DFT results

Crystal, Symmetry, Case, Functional, Lowest optical phonon frequency at Γ (imaginary shown as negative) [1/cm]
rock-salt YN, Fm3̄m, [001]–[110] shear strain: +1.2%, rVV10, 183.2